Calculated properties

PtIrSi (101) (#62) was studied in r²SCAN, where its electron work function equals 4.9 eV.
Within r2SCAN+rVV10, Ta2Si2C3P2 (P-3m1) is found to have a calculated density of 7.37 g/cm^3, a formation energy with respect to competing phases of 295 meV per atom, a cohesive energy Ec of 6.60 eV atom⁻¹ and an electronic density of states at the Fermi level N(EF) of 0.06 per eV per atom.